Calculated properties

[r2SCAN] CoNi5 [P-6m2]: E_hull = 34 meV atom⁻¹, cohesive energy per atom = 4.64 eV atom⁻¹, density of states at the Fermi energy = 1.21 per eV per atom, band value of the electronic specific heat coefficient = 17.16 mJ/(mol K²), density = 9.23 g/cm³
[r2SCAN] CoPd₂ [I4/mmm, #139]: E_hull = 0.0 meV atom⁻¹, cohesive energy per atom = 4.33 eV atom⁻¹, density of states at the Fermi energy = 0.68 per eV per atom, band value of the electronic specific heat coefficient = 4.77 mJ/(mol K²), density = 10.92 g/cm³
[r2SCAN] MoFe₁₄Ga [Cmmm, #65]: E_hull = 51 meV atom⁻¹, cohesive energy per atom = 4.60 eV atom⁻¹, density of states at the Fermi energy = 0.52 per eV per atom, band value of the electronic specific heat coefficient = 19.5 mJ/(mol K²), density = 8.15 g/cm³
[r²SCAN+rVV10] Pd₅SnSe₂ [I4/mmm, #139]: E_hull = 31 meV atom⁻¹, cohesive energy per atom = 4.31 eV atom⁻¹, density of states at the Fermi energy = 0.35 per eV per atom, band value of the electronic specific heat coefficient = 6.56 mJ/(mol K²), density = 9.32 g/cm³, SOC-corrected formation energy = -0.416 eV atom⁻¹
[r2SCAN] Nb₂RhAu₂ [Immm, #71]: E_hull = 24 meV atom⁻¹, cohesive energy per atom = 5.29 eV atom⁻¹, density of states at the Fermi energy = 0.62 per eV per atom, band value of the electronic specific heat coefficient = 7.30 mJ/(mol K²), density = 13.66 g/cm³, SOC-corrected formation energy = -0.283 eV atom⁻¹
[r2SCAN] MgNbMn₄ [F4̄3m, #216]: E_hull = 109 meV atom⁻¹, cohesive energy per atom = 3.42 eV atom⁻¹, density of states at the Fermi energy = 0.58 per eV per atom, band value of the electronic specific heat coefficient = 8.22 mJ/(mol K²), density = 6.42 g/cm³
[r2SCAN] Sc3TiRu4 [R-3m]: E_hull = 9 meV atom⁻¹, cohesive energy per atom = 5.88 eV atom⁻¹, density of states at the Fermi energy = 0.66 per eV per atom, band value of the electronic specific heat coefficient = 12.48 mJ/(mol K²), density = 7.74 g/cm³
[r2SCAN] TaMn2Pt9 [P4/mmm]: E_hull = 16 meV atom⁻¹, cohesive energy per atom = 6.08 eV atom⁻¹, density of states at the Fermi energy = 0.71 per eV per atom, band value of the electronic specific heat coefficient = 20.0 mJ/(mol K²), density = 18.61 g/cm³, SOC-corrected formation energy = -0.597 eV atom⁻¹